crystal, space group, functional, result
PtRh5Te8, F-43m, r²SCAN, field gradient Vzz (Pt) 0.00 ×10²¹ V/m²
NbVIr2, P4/mmm, r²SCAN, field gradient Vzz (Nb) -1.98 ×10²¹ V/m²; field gradient's asymmetry (Nb) 0.14; quadrupole coupling size (Nb) 15.4 MHz; highest NQR line (Nb) 2.56 MHz; field gradient Vzz (V) 1.81 ×10²¹ V/m²; field gradient's asymmetry (V) 0.56
Ba5LaO6, C2/m, r²SCAN, field gradient Vzz (La) 2.10 ×10²¹ V/m²; field gradient's asymmetry (La) 0.69; quadrupole coupling size (La) 10.4 MHz; highest NQR line (La) 2.12 MHz
PrPd2Ga, Pnma, r²SCAN, field gradient Vzz (Pd) -7.15 ×10²¹ V/m²; field gradient's asymmetry (Pd) 0.82; quadrupole coupling size (Pd) 114 MHz; highest NQR line (Pd) 31.1 MHz; field gradient Vzz (Ga) 5.57 ×10²¹ V/m²; field gradient's asymmetry (Ga) 0.09
Pr2SiO4(CN2), P-1, r²SCAN, field gradient Vzz (Si) -2.79 ×10²¹ V/m²; field gradient's asymmetry (Si) 0.41; field gradient Vzz (C) -4.19 ×10²¹ V/m²; field gradient's asymmetry (C) 0.08
Ti3Nb3Sb2, R32, r²SCAN, field gradient Vzz (Ti) -1.91 ×10²¹ V/m²; field gradient's asymmetry (Ti) 0.16; quadrupole coupling size (Ti) 11.4 MHz; highest NQR line (Ti) 2.44 MHz; field gradient Vzz (Nb) 5.37 ×10²¹ V/m²; field gradient's asymmetry (Nb) 0.17
La3CuSe6, P21/m, r2SCAN+rVV10, field gradient Vzz (Cu) -1.79 ×10²¹ V/m²; field gradient's asymmetry (Cu) 0.38; quadrupole coupling size (Cu) 9.54 MHz; highest NQR line (Cu) 4.88 MHz
CaGa, Cmcm, r²SCAN, field gradient Vzz (Ca) 0.99 ×10²¹ V/m²; field gradient's asymmetry (Ca) 0.25; quadrupole coupling size (Ca) 0.976 MHz; highest NQR line (Ca) 0.208 MHz; field gradient Vzz (Ga) 6.55 ×10²¹ V/m²; field gradient's asymmetry (Ga) 0.06